{"compound": "AgCuGeTe4Zn", "space_group": "I-4, No. 82", "system": "(101) surface", "method": "r2SCAN", "surface energy [J/m2]": 0.35}
{"compound": "IrCo2Ni2Al5", "space_group": "P4mm", "system": "(110) surface, 6.1 Å film", "method": "r2SCAN", "surface energy [J/m2]": 2.05}
{"compound": "Ce2MnN3", "space_group": "Immm, No. 71", "system": "(110) surface", "method": "r2SCAN+rVV10", "surface energy [J/m2]": 1.63}
{"compound": "InPSr", "space_group": "P4/nmm, No. 129", "system": "(100) surface, 4.3 Å film", "method": "PET-OMat-S (machine-learned potential)", "surface energy [J/m2]": 0.60}
{"compound": "FLaMoO4", "space_group": "C2/m, No. 12", "system": "(110) surface, F termination above O", "method": "r2SCAN", "surface energy [J/m2]": 0.52}
{"compound": "H6Li2O6Sn", "space_group": "P2_1/c, No. 14", "system": "(010) surface, H termination above a half-occupied layer of Li2O4H2, H, O and Sn", "method": "r2SCAN", "surface energy [J/m2]": 0.41}
{"compound": "Al13Cu2Ge2Ni12", "space_group": "P4/m, No. 83", "system": "(112) surface, no spin", "method": "r2SCAN", "surface energy [J/m2]": 1.67}
{"compound": "BNaS2", "space_group": "R-3c, No. 167", "system": "(0001) surface", "method": "r2SCAN+rVV10", "surface energy [J/m2]": 0.28}
{"compound": "BK2LiO3", "space_group": "C2, No. 5", "system": "(201) surface", "method": "r2SCAN", "surface energy [J/m2]": 0.49}
{"compound": "Ni5O6", "space_group": "C2/m, No. 12", "system": "(10-1) surface", "method": "r2SCAN", "surface energy [J/m2]": 0.93}
{"compound": "Ir3O14Tl5", "space_group": "R-3m, No. 166", "system": "(10-14) surface", "method": "r2SCAN", "surface energy [J/m2]": 1.20}
{"compound": "Ce2Co12P7", "space_group": "P-6, No. 174", "system": "(21-31) surface", "method": "r2SCAN", "surface energy [J/m2]": 1.74}